{"compound": "Cu16Zn8ThGe7S32", "space_group": "No. 8", "method": "B3LYP", "unit cell volume [Å³]": 2572, "number of atoms in the cell": 128}
{"compound": "Ag3ClF2", "space_group": "I4/mmm", "method": "PET-MAD-S 1.6 (machine-learned potential)", "unit-cell volume (12 atoms) [Å³]": 207.3}
{"compound": "ZrCuGe2", "space_group": "No. 129", "method": "optB88-vdW", "cell volume V (8 atoms) [Å³]": 134.4}
{"compound": "antiferrodistortive SrTiO3", "method": "PET-OMat-S (machine-learned potential)", "unit-cell volume [Å³]": 244.7, "number of atoms in the cell": 20}
{"compound": "NiAs-type BaO", "space_group": "No. 194", "method": "rigid-ion Morse (force field)", "unit cell volume [Å³]": 83.57, "number of formula units Z": 2}
{"compound": "NaScB14", "space_group": "No. 74", "method": "r²SCAN", "unit-cell volume [Å³]": 524.8, "number of formula units Z": 4}
{"compound": "AgTlSe", "space_group": "No. 62", "method": "PET-OMAD-S (machine-learned potential)", "cell volume V [Å³]": 280.9, "number of formula units Z": 4}
{"compound": "PtSe", "space_group": "No. 160", "method": "r²SCAN", "cell volume V (hexagonal axes, Z = 9) [Å³]": 346.5}
{"compound": "AgGeSb", "space_group": "No. 216", "method": "r²SCAN", "unit cell volume [Å³]": 282.2, "number of formula units Z": 4, "volume per atom [Å³]": 23.51}
{"compound": "Os2Au5Si", "space_group": "Pbam", "method": "r²SCAN", "volume of the conventional unit cell [Å³]": 258.5, "number of atoms in the cell": 16}
{"compound": "TiHfO4", "space_group": "F-43m", "method": "GGA-PBEsol", "cell volume V [Å³]": 644.6, "number of formula units Z": 4}
{"compound": "ReF6", "space_group": "No. 62", "method": "r2SCAN+rVV10", "volume of the conventional unit cell (28 atoms) [Å³]": 373.2}
{"compound": "Ti3Pt", "space_group": "Pm-3n", "method": "r²SCAN", "unit cell volume [Å³]": 127.1, "number of formula units Z": 2}
{"compound": "K2HgAs", "space_group": "No. 194", "method": "DFT-LDA", "cell volume [Å³]": 229.6, "number of formula units Z": 2}
{"compound": "Sr2BiVO6", "space_group": "No. 36", "method": "r²SCAN", "conventional cell volume (40 atoms) [Å³]": 661.6}
{"compound": "Li2(IO3)2(O2)", "space_group": "No. 1", "method": "r²SCAN", "volume of the unit cell [Å³]": 185.9, "number of atoms in the cell": 12}
{"compound": "La2CoAuC", "space_group": "No. 123", "method": "r²SCAN", "unit-cell volume [Å³]": 104.7, "number of formula units Z": 1, "volume per atom [Å³]": 20.94}
{"compound": "SrLaAu2Ga2", "space_group": "No. 164", "method": "MACE-MPA-0 (machine-learned potential)", "conventional cell volume [Å³]": 149.4, "number of atoms in the cell": 6}
{"compound": "ordered Zr0.5Ti0.5O2", "space_group": "No. 8", "method": "PET-MAD-S 1.6 (machine-learned potential)", "unit-cell volume [Å³]": 321.0, "number of atoms in the cell": 24}
{"compound": "AlTaO4", "space_group": "No. 15", "method": "MACE-MPA-0 (machine-learned potential)", "remark": "doubtful", "unit cell volume (Z = 4) [Å³]": 238.7, "volume per atom [Å³]": 9.946}
{"compound": "Li2CrO2", "space_group": "No. 71", "method": "r²SCAN", "unit cell volume (10 atoms) [Å³]": 99.70}
{"compound": "Cd4H5F3", "space_group": "P-43m", "method": "r²SCAN", "volume of the unit cell [Å³]": 142.7, "number of atoms in the cell": 12}
{"compound": "SnHg2STe2", "space_group": "No. 44", "method": "r²SCAN", "cell volume [Å³]": 326.1, "number of atoms in the cell": 12, "volume per atom [Å³]": 27.18}
{"compound": "LiCaAu2P2", "space_group": "No. 164", "method": "r²SCAN", "unit cell volume [Å³]": 115.6, "number of formula units Z": 1, "volume per atom [Å³]": 19.26}
{"compound": "L21 TiRu2Al", "method": "GGA-PBEsol", "volume of the conventional unit cell (Z = 4) [Å³]": 218.6}
{"compound": "fluorite-type CoSi2", "space_group": "No. 225", "method": "GFN1-xTB (tight binding)", "cell volume V [Å³]": 164.1, "number of atoms in the cell": 12}
{"compound": "Nb4GaC2", "space_group": "No. 166", "method": "PET-MAD-S 1.6 (machine-learned potential)", "unit cell volume (hexagonal axes) [Å³]": 302.2, "number of formula units Z": 3}
{"compound": "Ca2BeN2", "space_group": "I4/mmm", "method": "HSE", "cell volume (10 atoms) [Å³]": 144.5}
{"compound": "KNaTlPO4", "space_group": "I-4", "method": "HSE", "cell volume V (Z = 2) [Å³]": 260.1}
{"compound": "Ba2LaIrO6", "space_group": "No. 12", "method": "r²SCAN", "unit cell volume (Z = 2) [Å³]": 315.6}
{"compound": "NaBeP", "space_group": "No. 129", "method": "PET-OMat-S (machine-learned potential)", "cell volume V (Z = 2) [Å³]": 95.43}
{"compound": "Cu3Si4O12", "space_group": "Im-3", "method": "GGA-PBEsol", "cell volume [Å³]": 320.8, "number of formula units Z": 2, "volume per atom [Å³]": 8.441}